Calculations on Li2SO4 (I-42m) with GGA-PBEsol yield a unit cell volume of 161.7 Å³, a number of atoms in the cell of 14 and a volume per atom of 11.55 Å³.
With GGA-PBE, we obtain for AlGa3P4 (P-43m) a unit cell volume (8 atoms) of 166.8 Å³.
With r²SCAN, we obtain for divanadium carbide (V2C) (R-3m) a unit cell volume (hexagonal axes) of 98.70 Å³ and a number of atoms in the cell of 9.
Calculations on TaCo2B3 (Pnma) with r²SCAN yield a unit cell volume of 212.2 Å³ and a number of atoms in the cell of 24.